Computed values

* FeIrO4 (No. 109): r2SCANh total spin moment per formula unit 0.00 μB
* Gd2Y3P4 (No. 12): DFT-r2SCAN total spin moment per formula unit 0.00 μB